When MgSO3 (R-3, no. 148) is calculated with r²SCAN, the hole mass (in the ab plane) is 6.9 m_e and the hole mass (along c) is 4.3 m_e.
We ran r²SCAN+U on V4O3F9 (P1, no. 1) and found that its hole mass (at 4° from [110]) is 2.3 m_e and its hole mass (at 6° from [1−10]) is 5.9 m_e.